Crystal; Space group; System; Functional; Remark; Result
wurtzite zinc monoxide; -; biaxially strained by +2.4% in the (10-10) plane; MACE-MPA-0 (machine-learned potential); -; "strain-induced change in total energy 7.894 meV per atom; avg. in-plane stress (+ = tension) 4.230 GPa"
Mo15Sn2Se19; R-3c; biaxially strained by -1% in the (0001) plane; CAM-B3LYP; -; "strain-induced change in total energy 0.930 meV per atom; avg. in-plane stress (+ = tension) -0.650 GPa"
CdS (cadmium monosulfide); R3m; (0001) biaxial strain, ε∥ = +2.25%, ε⊥ = 0; MACE-MPA-0 (machine-learned potential); -; "strain-induced change in total energy 9.153 meV per atom; avg. in-plane stress (+ = tension) 2.359 GPa"
Ag2ScInS4; I-4; +2.4% [001]/[100] shear strain; vdW-DF-C09; -; "strain-induced change in total energy 0.399 meV per atom; τ_shear 0.231 GPa"
Mo3Pt5; Pmm2; under uniaxial strain of +3.6% in the [100] direction, other dimensions fixed; PET-OMat-S (machine-learned potential); -; "strain-induced change in total energy 19.34 meV per atom; uniaxial stress (+ tensile, − compressive) 10.83 GPa"
Al5GaP5As; Pmm2; +6.75% [001]/[010] shear strain; PET-OMAD-S (machine-learned potential); -; "strain-induced change in total energy 15.91 meV per atom; τ_shear 3.647 GPa"
ordered W0.5Mo0.5; Cmm2; biaxially strained by +1% in the (001) plane; PET-OMat-S (machine-learned potential); -; "strain-induced change in total energy 4.570 meV per atom; avg. in-plane stress (+ = tension) 4.456 GPa"
MnFe5GeGa; Amm2; under uniaxial strain of +1.5% in the [010] direction, other dimensions fixed; HSE06; doubtful; "strain-induced change in total energy 2.320 meV per atom; uniaxial stress (+ tensile, − compressive) 3.421 GPa"
fcc palladium; -; uniaxial strain ε = +1.6% along [111]; MACE-MPA-0 (machine-learned potential); -; "strain-induced change in total energy 2.276 meV per atom; uniaxial stress (+ tensile, − compressive) 2.916 GPa"
Hg2Zn4S5Se; R3m; (0001) biaxial strain, ε∥ = +2%, ε⊥ = 0; Stillinger-Weber (force field); -; "strain-induced change in total energy 10.07 meV per atom; avg. in-plane stress (+ = tension) 3.579 GPa"
wolframite indium orthotantalate; -; biaxially strained by -1% in the (001) plane; PBEsol; -; "strain-induced change in total energy 2.427 meV per atom; avg. in-plane stress (+ = tension) -2.983 GPa"
Ca3GaO; Pm-3m; biaxially strained by +1.6% in the (001) plane; TM; doubtful: the k-mesh, or the interpolation on it, may be too coarse; "strain-induced change in total energy 1.684 meV per atom; avg. in-plane stress (+ = tension) 1.207 GPa"
HfNiAl; P-62m; uniaxial strain ε = -3.6% along [1-100]; PBEsol; doubtful; strain-induced change in total energy 4.821 meV per atom
alpha-quartz GeO2; P3121; +0.8% uniaxial strain along [1-100]; rigid-ion Morse (force field); -; "strain-induced change in total energy 0.137 meV per atom; uniaxial stress (+ tensile, − compressive) 0.278 GPa"
WSe3O12; C2; under uniaxial strain of +2% in the [001] direction, other dimensions fixed; r2SCAN; -; "strain-induced change in total energy 2.987 meV per atom; uniaxial stress (+ tensile, − compressive) 5.503 GPa"
Ni5Cu2Au2; Immm; -2% biaxial strain in the (001) plane; PBEsol; doubtful; strain-induced change in total energy 9.614 meV per atom
LiCaCl3; Cmc21; +1.12% shear strain between [001] and [010]; LDA; -; "strain-induced change in total energy 0.101 meV per atom; τ_shear 0.162 GPa"
SrCu2O2; I41/amd; (100) biaxial strain, ε∥ = +2%, ε⊥ = 0; MACE-MPA-0 (machine-learned potential); -; "strain-induced change in total energy 7.267 meV per atom; avg. in-plane stress (+ = tension) 3.596 GPa"
Gd2Si2O7; C2/m; +0.75% biaxial strain in the (100) plane; MACE-MPA-0 (machine-learned potential); -; "strain-induced change in total energy 0.909 meV per atom; avg. in-plane stress (+ = tension) 1.409 GPa"
GaPOS3; P1; +2.4% uniaxial strain along [001], other dimensions held; SevenNet-0 (machine-learned potential); -; "strain-induced change in total energy 1.516 meV per atom; uniaxial stress (+ tensile, − compressive) 0.915 GPa"
wurtzite zinc monosulfide; P63mc; uniaxial strain ε = +2.4% along [11-20]; PET-MAD-S 1.6 (machine-learned potential); -; "strain-induced change in total energy 3.079 meV per atom; uniaxial stress (+ tensile, − compressive) 2.114 GPa"
CsIrTe2; R-3m; uniaxial strain ε = +1.5% along [0001]; PBEsol; -; "strain-induced change in total energy 0.952 meV per atom; uniaxial stress (+ tensile, − compressive) 0.679 GPa"
ordered Cd0.5Zn0.5Te; Pmc21; +1.5% [100]/[001] shear strain; PET-MAD-S 1.6 (machine-learned potential); -; "strain-induced change in total energy 0.289 meV per atom; τ_shear 0.201 GPa"
Sn5S7; P-3m1; biaxially strained by +1.6% in the (0001) plane; rev-vdW-DF2; doubtful; strain-induced change in total energy 3.021 meV per atom